Nb6InSb [Pm-3, No. 200], (211) face, terminated by 2 Nb over Nb2InSb by r2SCAN → work function 3.9 eV
Zr6O2N [Pnnm, No. 58], (010) face, terminated by Zr over 2 Zr by r2SCAN → work function 3.0 eV
NdPt2B [P6222], (0001) surface, ending in half a plane of B over NdPt2 by r2SCAN → work function 3.8 eV
CaGa4 [I4/mmm, No. 139], (101) face by r2SCAN → work function 3.3 eV
V4Al23 [P63/mmc], (0001) surface, ending in 3 Al over V by r2SCAN → work function 4.3 eV
RbHfSe2 [P-3m1, No. 164], (0001) face by r2SCAN+rVV10 → work function 2.4 eV
CaYRh2Ga [Imm2, No. 44], (011) face, terminated by Rh over Ca by r2SCAN → work function 2.9 eV
Sc5PdGa4 [P4/mmm, No. 123], (110) face, t_film = 4.7 Å by HSE06 → work function 3.8 eV
YSc2InO [P4/mmm, No. 123], (101) face, terminated by a half layer of ScInO over YSc by r2SCAN → work function 3.6 eV
Mg13Ir3 [R-3c, No. 167], (01-12) face, terminated by a half layer of Mg over 2 Mg by r2SCAN → work function 3.2 eV
MnFe3Ga [P21/m], (21-1) surface by r2SCAN → work function 4.5 eV
Ta2WMo2 [Fmm2, No. 42], (010) face, t_film = 9.1 Å by MS0 → work function 4.7 eV
Sc8AgGa2 [C2/m], (110) surface, 8.9 Å film by LDA → work function 3.4 eV
SrCu4SbP2 [P4/mmm], (100) surface, ending in half a plane of Cu2P2 over SrCu2Sb by r2SCAN → work function 4.9 eV
La2GdSi2 [P4/mbm, No. 127], (211) face by r2SCAN → work function 3.0 eV
TaNiGe [Pnma, No. 62], (210) face, terminated by Ge over Ta by r2SCAN → work function 4.6 eV
MnAu4 [I4/m, No. 87], (110) face, terminated by Au over Au and Mn by r2SCAN → work function 4.9 eV
Rh2Al5 [P63/mmc], (10-11) surface, ending in half a plane of Al over Al and 2 Rh by r2SCAN → work function 4.4 eV
Sc2CrC2 [C2/m, No. 12], (001) face, t_film = 5.5 Å by HSE06 → work function 3.0 eV